DFT results

formula & space group & system & functional & remark & result \\
\hline
LaNbRu & P4/nmm, no. 129 & - & DFT-r2SCAN & - & stiffness coefficient c$_{11}$ 147 GPa; stiffness coefficient c$_{12}$ 93.1 GPa; stiffness coefficient c$_{13}$ 73.6 GPa; stiffness coefficient c$_{33}$ 100 GPa; stiffness coefficient c$_{44}$ 13.5 GPa; stiffness coefficient c$_{66}$ 43.0 GPa \\
Ca6SnSiO2 & P4/mmm & P4/mmm order with 33% unlike pairs & PET-OMat-S (machine-learned potential) & - & energy relative to the ordered Fm$\bar{3}$m structure -4.105 meV atom⁻¹ \\
YIr$_2$PdB & P4/mmm, no. 123 & - & DFT-r2SCAN & - & unscreened free-carrier plasma energy ħω_p 2.62 eV; minimum unscreened ħω_p over polarizations 2.36 eV; lowest bulk plasmon energy 7.45 eV; total solar absorptance of an opaque surface 49 %; light transmittance τ$_v$ of a 10 nm layer 19 %; energy width ΔE of the hyperbolic window 0.00 eV \\
NaCaTa$_2$N$_4$ & R$\bar{3}$m, no. 166 & - & DFT-PBEsol & - & enthalpy of formation -1.19 eV/atom \\
Rb$_6$MgF$_8$ & Fm$\bar{3}$m, no. 225 & - & DFT-r2SCAN & - & average partial charge on rubidium by Bader partitioning 0.89 e; average partial charge on magnesium by Bader partitioning 1.79 e; average partial charge on fluorine by Bader partitioning -0.89 e \\
AgCuHfSe$_3$ & Cmcm, no. 63 & - & PET-OMat-S (machine-learned potential) & - & enthalpy of formation -0.66 eV/atom \\
Tl$_3$BrF$_2$ & P2$_1$/m, no. 11 & - & r2SCAN+rVV10 & - & G 5.5 GPa; Young's modulus E 15.0 GPa; Poisson coefficient 0.37; density ρ 7.87 g/cm³; bulk modulus 18.8 GPa; elastic anisotropy index Aᵁ 1.1 \\
Mg$_4$TeSe$_2$S & I$\bar{4}$2m, no. 121 & (110)-oriented surface & DFT-r2SCAN & - & surface formation energy 0.52 J m-2 \\
Li3DyP2 & P-3m1 & - & DFT-HSE06 & 4f levels left out & calculated minimum direct band gap 1.76 eV \\
LiSrPO4 & P61 & at 300 K & DFT-r2SCAN & - & lattice thermal conductivity (k$_L$) 1.7 W/(m K); isotopically pure κ$_{ph}$ 1.7 W/(m K); κ$_L$ at 100 nm grain size 1.4 W/(m K); phonon thermal diffusivity 0.76 mm²/s; constant-volume heat capacity 2.23 MJ/(m³ K); heat-capacity-weighted anharmonic phonon linewidth as a percentage of frequency 3.1 \\
TaNiSi & Pnma, no. 62 & - & DFT-r2SCAN & metallic, and in good metals electrons carry most of the heat & bulk/shear modulus ratio 2.19; longitudinal sound velocity 5.85 km/s; shear-wave speed c$_s$ 3.11 km/s; Debye velocity 3.48 km/s; Debye temperature 438 K; minimum phonon thermal conductivity 1.2 W/(m K) \\
BaPtZn$_2$ & R3m, no. 160 & - & DFT-r2SCAN & - & ρλ product along the least favorable axis 22.3 ×10⁻¹⁶ Ω m² \\